Computed values

Experiment gives Hf0.5Ti0.5O2 (orthorhombic, Pbcn) an optical gap of 3.42 eV (film, annealed, indirect allowed transition, XPS Hf:Ti 0.38:0.62, optical absorption). Calculations on triclinic ordered Hf0.5Ti0.5O2 in #2 with HSE06 yield a calculated least direct gap of 5.04 eV, a calculated band gap with spin-orbit coupling of 4.91 eV and a calculated least direct gap with spin-orbit coupling of 5.04 eV.